Computed values

r2SCAN predicts that La2Cu4AuGe3 [P-4m2] has an unscreened intraband plasma energy of 4.24 eV, a minimum principal-axis bare plasma energy ħω_p,min of 3.26 eV, an energy of the lowest plasmon mode of 13.36 eV, a plasmonic quality factor −ε1/ε2 at 633 nm of 0.17, an opaque-surface solar absorptance α_sol of 42 % and a T_vis of a 10 nm film of 30 %.
r2SCAN predicts that monoclinic Zr6As2N [C2/m] has an unscreened intraband plasma energy of 2.91 eV, a minimum principal-axis bare plasma energy ħω_p,min of 1.91 eV, an energy of the lowest plasmon mode of 18.18 eV, an opaque-surface solar absorptance α_sol of 47 %, a T_vis of a 10 nm film of 22 % and a hyperbolic bandwidth of 0.00 eV.
r2SCAN predicts that Ba2Ir3PdSb4 [P-4m2] has an unscreened intraband plasma energy of 3.67 eV, a minimum principal-axis bare plasma energy ħω_p,min of 2.36 eV, an energy of the lowest plasmon mode of 12.86 eV, a plasmonic quality factor −ε1/ε2 at 633 nm of 0.29, an opaque-surface solar absorptance α_sol of 45 % and a T_vis of a 10 nm film of 46 %.
r2SCAN gives tetragonal Ta6ReTc [I4/mmm] an unscreened intraband plasma energy of 6.58 eV, a minimum principal-axis bare plasma energy ħω_p,min of 5.64 eV, an energy of the lowest plasmon mode of 23.38 eV, a plasmonic quality factor −ε1/ε2 at 633 nm of 0.09, an opaque-surface solar absorptance α_sol of 39 % and a T_vis of a 10 nm film of 23 %.